r2SCAN+rVV10 predicts that ordered InAs₀.₉₃₇₅P₀.₀₆₂₅ (space group I4̄3m, no. 217) has a volume of the conventional unit cell (64 atoms) of 1788 Å³.
PET-OMat-S (machine-learned potential) predicts that LaPRh (space group I4₁md, no. 109) has a volume of the conventional unit cell of 248.5 Å³ and a number of atoms in the cell of 12.